Computed values

DFT-r2SCAN run on LaTl₂P₂S₇ (C2/m), Zn substitutional on Tl (ZnTl) (3-fold site), doped with 12.5% zinc finished: calculated largest gap near E_F = 2.071 eV, calculated energy gap between occupied and unoccupied states = 0.000 eV
r2SCANh run on AuHS (Aem2), neutral S-on-Au antisite (SAu), 48-site supercell (remark: doubtful) finished: calculated largest gap near E_F = 2.255 eV, net spin magnetisation per cell = 1 μ_B, largest atomic spin magnetic moment = 0.200 μ_B